Simulation summary

Task: estimate the r2SCAN+D3(BJ) result for monoclinic titanium disulphide (C2/m).
Answer: volume of the unit cell 339.1 Å³, number of formula units Z 6 and volume per atom 18.84 Å³

Task: estimate the LC-ωPBE+SOC result for monoclinic InLaSeS (Pm).
Answer: unit cell volume 100.2 Å³ and number of formula units Z 1

Q: What does hybrid DFT (HSE06) give for monoclinic Hf2NaNF6 (C2/m)?
A: The cell volume (Z = 8) is 941.6 Å³ and the volume per atom is 11.77 Å³.

Q: What does DFT-PBE give for RuFe2Ni (P4/mmm)?
A: The unit cell volume (Z = 1) is 49.72 Å³.

Task: estimate the DFT-PBE result for rock-salt stannous sulfide (Fm-3m).
Answer: unit cell volume (Z = 4) 200.0 Å³

Task: estimate the DFT-PBEsol result for monoclinic AlGa3As4 (Cc).
Answer: cell volume V 736.1 Å³ and number of atoms in the cell 32

Q: What does DFT (r2SCAN) give for NaCaPuF6 (P3)?
A: The volume of the conventional unit cell (9 atoms) is 116.6 Å³ and the volume per atom is 12.96 Å³.

Task: estimate the PET-OMat-S (machine-learned potential) result for orthorhombic PdFe7 (Cmmm).
Answer: cell volume 195.3 Å³ and number of formula units Z 2

Task: estimate the PBEsol+SOC result for cubic triuranium silicide (Pm-3m).
Answer: cell volume 74.59 Å³, number of formula units Z 1 and volume per atom 18.65 Å³

Q: What does vdW-DF-cx give for Mo2CoNi2Si4 (P3m1)?
A: The cell volume V (9 atoms) is 124.7 Å³ and the volume per atom is 13.86 Å³.

Task: estimate the r2SCAN-L result for cubic AlCoIrTi (F-43m).
Answer: unit-cell volume 216.3 Å³ and number of formula units Z 4

Q: What does DFT (r2SCAN) give for Li2HfN2 (P63/mmc)?
A: The cell volume V (Z = 2) is 98.90 Å³.

Q: What does DFT (LDA) give for hexagonal SiGe (P6_3mc)?
A: The volume of the conventional unit cell is 246.7 Å³ and the number of formula units Z is 6.

Q: What does r2SCAN+rVV10 give for tetragonal cadmium silicon diarsenide (P-4m2)?
A: The unit cell volume is 94.96 Å³ and the number of formula units Z is 1.

Task: estimate the MACE-MPA-0 (machine-learned potential) result for orthorhombic Pb2BaO3 (Immm).
Answer: cell volume (12 atoms) 233.5 Å³ and volume per atom 19.46 Å³

Task: estimate the SevenNet-l3i5 (machine-learned potential) result for tetragonal Cu4NiRu (P4/mmm).
Answer: volume of the conventional unit cell 71.81 Å³ and number of formula units Z 1